Calculated properties

Li4AgF5 in C2/m, +0.75% biaxial strain in the (001) plane; DFT-PBEsol; strain energy E_s 0.146 meV per atom; average in-plane stress (tensile positive) 0.765 GPa
NbOsP (210) in Pnma, no. 62; PET-MAD; adsorption energy of intact N2 from a machine-learned potential, with geometries optimized by the same potential -0.76 eV